DFT results

DFT (LDA) gives Fe4CoPt2Ni (space group R3m) a cell volume (hexagonal axes, 24 atoms) of 288.0 Å³.